the study of a defect in HSE06 (on r²SCAN's structures) predicts that Al on Zn's site in Zn3As2O6 [Pbam] has a defect's donor level by HSE06, below the conduction-band bottom of 0.77 eV, a defect's acceptor level by HSE06, above the valence-band top of 4.04 eV and a defect's deepest level by HSE06, from the nearer band edge of 0.77 eV.

the study of a defect in HSE06 (with r²SCAN's lattice and size correction) gives the H_i defect in wurtzite boron arsenide a defect's donor level by HSE06, below the conduction-band bottom of 1.37 eV, a defect's acceptor level by HSE06, above the valence-band top of 0.54 eV, a defect's deepest level by HSE06, from the nearer band edge of 0.54 eV and a formation energy of interstitial H⁺ at the valence-band top, from H2 gas, by HSE06 of 2.66 eV.